r2SCAN predicts that ordered Pd3In0.75Ga0.25 (P4/mmm) has an absorptive part of the interband relative permittivity at 3 eV of 11 and an absorptive part of the interband relative permittivity at 5 eV of 5.4.
r2SCAN predicts that Mg4 Pd2 Y1 (P4_2/mnm) has an absorptive part of the interband relative permittivity at 0.5 eV of 120, an absorptive part of the interband relative permittivity at 0.75 eV of 82, an absorptive part of the interband relative permittivity at 1 eV of 48, an absorptive part of the interband relative permittivity at 1.25 eV of 29, an absorptive part of the interband relative permittivity at 1.5 eV of 18 and an absorptive part of the interband relative permittivity at 2 eV of 10.
r2SCAN predicts that hexagonal MnPtGa (P63/mmc) has an absorptive part of the interband relative permittivity at 3 eV of 9.8 and an absorptive part of the interband relative permittivity at 5 eV of 7.5.
r2SCAN gives Au4 Ba3 Ga4 (Immm) an absorptive part of the interband relative permittivity at 3 eV of 5.1 and an absorptive part of the interband relative permittivity at 5 eV of 6.6.
r2SCAN predicts that Au1 Mg4 Sc5 (P4/mmm) has an absorptive part of the interband relative permittivity at 0.5 eV of 42, an absorptive part of the interband relative permittivity at 0.75 eV of 28, an absorptive part of the interband relative permittivity at 1 eV of 20, an absorptive part of the interband relative permittivity at 1.25 eV of 18, an absorptive part of the interband relative permittivity at 1.5 eV of 19 and an absorptive part of the interband relative permittivity at 2 eV of 16.
r2SCAN predicts that Ga1 Mg5 Pt4 (P4/mmm) has an absorptive part of the interband relative permittivity at 3 eV of 7.0 and an absorptive part of the interband relative permittivity at 5 eV of 4.8.
r2SCAN gives GdZn2 (Imma) an absorptive part of the interband relative permittivity at 0.5 eV of 78, an absorptive part of the interband relative permittivity at 0.75 eV of 51, an absorptive part of the interband relative permittivity at 1 eV of 32, an absorptive part of the interband relative permittivity at 1.25 eV of 26, an absorptive part of the interband relative permittivity at 1.5 eV of 21 and an absorptive part of the interband relative permittivity at 2 eV of 15.
r2SCAN gives Nb5V2Mo5 (C2/m) an absorptive part of the interband relative permittivity at 3 eV of 20 and an absorptive part of the interband relative permittivity at 5 eV of 17.
r2SCAN+rVV10 predicts that Fe1 Nb1 Te2 (P2_1/c) has an absorptive part of the interband relative permittivity at 0.5 eV of 19, an absorptive part of the interband relative permittivity at 0.75 eV of 20, an absorptive part of the interband relative permittivity at 1 eV of 14, an absorptive part of the interband relative permittivity at 1.25 eV of 13, an absorptive part of the interband relative permittivity at 1.5 eV of 14 and an absorptive part of the interband relative permittivity at 2 eV of 13.
r2SCAN gives Mg5 Pd4 Zn4 (I4/m) an absorptive part of the interband relative permittivity at 3 eV of 6.8 and an absorptive part of the interband relative permittivity at 5 eV of 3.7.
r2SCAN gives La4PdAu3 (Pmm2) an absorptive part of the interband relative permittivity at 3 eV of 7.5 and an absorptive part of the interband relative permittivity at 5 eV of 5.9.
r2SCAN+rVV10 predicts that Cu2 Se5 Te2 (C2/m) has an absorptive part of the interband relative permittivity at 0.5 eV of 27, an absorptive part of the interband relative permittivity at 0.75 eV of 21, an absorptive part of the interband relative permittivity at 1 eV of 22, an absorptive part of the interband relative permittivity at 1.25 eV of 18, an absorptive part of the interband relative permittivity at 1.5 eV of 20 and an absorptive part of the interband relative permittivity at 2 eV of 24.
r2SCAN gives Al6 Ni2 Y3 (Im-3m) an absorptive part of the interband relative permittivity at 0.5 eV of 53, an absorptive part of the interband relative permittivity at 0.75 eV of 58, an absorptive part of the interband relative permittivity at 1 eV of 33, an absorptive part of the interband relative permittivity at 1.25 eV of 35, an absorptive part of the interband relative permittivity at 1.5 eV of 33 and an absorptive part of the interband relative permittivity at 2 eV of 21.
r2SCAN gives Ag3 Ba2 Ga5 (P-4m2) an absorptive part of the interband relative permittivity at 3 eV of 11 and an absorptive part of the interband relative permittivity at 5 eV of 5.6.
r2SCAN predicts that Al3 La2 Li1 (R-3m) has an absorptive part of the interband relative permittivity at 3 eV of 11 and an absorptive part of the interband relative permittivity at 5 eV of 6.2.
r2SCAN gives full-Heusler Pd2MnSb an absorptive part of the interband relative permittivity at 0.5 eV of 56, an absorptive part of the interband relative permittivity at 0.75 eV of 23, an absorptive part of the interband relative permittivity at 1 eV of 14, an absorptive part of the interband relative permittivity at 1.25 eV of 12, an absorptive part of the interband relative permittivity at 1.5 eV of 12 and an absorptive part of the interband relative permittivity at 2 eV of 13.
r2SCAN+rVV10 gives ordered Sr2.5Ca0.5As2 (Immm) an absorptive part of the interband relative permittivity at 3 eV of 8.5 and an absorptive part of the interband relative permittivity at 5 eV of 5.6.
r2SCAN predicts that Al1 Ni5 Y12 (Immm) has an absorptive part of the interband relative permittivity at 3 eV of 12 and an absorptive part of the interband relative permittivity at 5 eV of 5.5.
r2SCAN predicts that Ni2 Y3 (Cmmm) has an absorptive part of the interband relative permittivity at 3 eV of 11 and an absorptive part of the interband relative permittivity at 5 eV of 4.8.
r2SCAN predicts that B4 Mn1 (Pnnm) has an absorptive part of the interband relative permittivity at 0.5 eV of 11, an absorptive part of the interband relative permittivity at 0.75 eV of 14, an absorptive part of the interband relative permittivity at 1 eV of 15, an absorptive part of the interband relative permittivity at 1.25 eV of 15, an absorptive part of the interband relative permittivity at 1.5 eV of 10 and an absorptive part of the interband relative permittivity at 2 eV of 13.
r2SCAN predicts that Ga2 Mo1 Zn1 (I4/mmm) has an absorptive part of the interband relative permittivity at 0.5 eV of 3.3, an absorptive part of the interband relative permittivity at 0.75 eV of 6.6, an absorptive part of the interband relative permittivity at 1 eV of 8.4, an absorptive part of the interband relative permittivity at 1.25 eV of 9.6, an absorptive part of the interband relative permittivity at 1.5 eV of 10 and an absorptive part of the interband relative permittivity at 2 eV of 13.
r2SCAN predicts that Ti3Al (P63/mmc) has an absorptive part of the interband relative permittivity at 0.5 eV of 80, an absorptive part of the interband relative permittivity at 0.75 eV of 57, an absorptive part of the interband relative permittivity at 1 eV of 43, an absorptive part of the interband relative permittivity at 1.25 eV of 32, an absorptive part of the interband relative permittivity at 1.5 eV of 24 and an absorptive part of the interband relative permittivity at 2 eV of 26.
r2SCAN+rVV10 gives Ba2 S2 Se2 U1 (I4/mmm) an absorptive part of the interband relative permittivity at 0.5 eV of 0.77, an absorptive part of the interband relative permittivity at 0.75 eV of 0.88, an absorptive part of the interband relative permittivity at 1 eV of 0.78, an absorptive part of the interband relative permittivity at 1.25 eV of 1.0, an absorptive part of the interband relative permittivity at 1.5 eV of 0.14 and an absorptive part of the interband relative permittivity at 2 eV of 0.41.
r2SCAN gives As1 B1 Ta2 (P6_3/mmc) an absorptive part of the interband relative permittivity at 0.5 eV of 48, an absorptive part of the interband relative permittivity at 0.75 eV of 41, an absorptive part of the interband relative permittivity at 1 eV of 38, an absorptive part of the interband relative permittivity at 1.25 eV of 31, an absorptive part of the interband relative permittivity at 1.5 eV of 26 and an absorptive part of the interband relative permittivity at 2 eV of 18.